Simulation summary

Within r2SCAN meta-GGA, Sr3RhN3 [P63/m] is found to have a magnetization of 0.074 T and a spin polarization ratio at the Fermi level of -68 %. monoclinic V6O11F [C2] was studied in r²SCAN+U, where its magnetization equals 0.45 T and its spin polarization ratio at the Fermi level equals 100 %. monoclinic Na2PbMnBr8 [P2/m] was studied in r²SCAN+U+rVV10, where its magnetization equals 0.11 T and its spin polarization ratio at the Fermi level equals 11 %. tetragonal MnPd7Bi2As2 [I4/mmm] was studied in r2SCAN meta-GGA, where its magnetization equals 0.22 T and its spin polarization ratio at the Fermi level equals 7 %. monoclinic Na2Cr2VTe6 [C2/m] was studied in r²SCAN+rVV10, where its magnetization equals 0.29 T and its spin polarization ratio at the Fermi level equals 59 %. triclinic Li2NpMo2O10 [P-1] was studied in r2SCAN meta-GGA, where its magnetization equals 0.052 T. Within r²SCAN+U+rVV10, CoH2Br2 [C2/m] is found to have a magnetization of 0.34 T. Within r²SCAN+U, monoclinic Na4CoCr3O8 [C2/m] is found to have a magnetization of 0.22 T. hexagonal GdNi5 [P6/mmm] was studied in r2SCAN meta-GGA, where its magnetization equals 0.76 T and its spin polarization ratio at the Fermi level equals 56 %. In experiments on GdNi5 (P6/mmm), the saturation moment per atom is 1.02 μB (CaCu5 type, 1.4 K). Within r2SCAN meta-GGA, VCr5 [Cmmm] is found to have a magnetization of 0.066 T and a spin polarization ratio at the Fermi level of -53 %. orthorhombic Ce2Zn3Ge6 [Cmcm] was studied in r2SCAN meta-GGA, where its magnetization equals 0.11 T and its spin polarization ratio at the Fermi level equals 36 %. Within r2SCAN meta-GGA, monoclinic MnV2Te4 [C2/m] is found to have a magnetization of 0.59 T and a spin polarization ratio at the Fermi level of 100 %. tetragonal TiPd3Zn2 [P4/mmm] was studied in r2SCAN meta-GGA, where its magnetization equals 0.10 T and its spin polarization ratio at the Fermi level equals 26 %. Within r2SCAN meta-GGA, triclinic AgBiFe2O6(O2) [P1] is found to have a magnetization of 0.15 T. rhombohedral Rb4NiF6 [R-3c] was studied in r²SCAN+U, where its magnetization equals 0.11 T. orthorhombic Y3Sc2Mg3 [Immm] was studied in r2SCAN meta-GGA, where its magnetization equals 0.016 T and its spin polarization ratio at the Fermi level equals -11 %.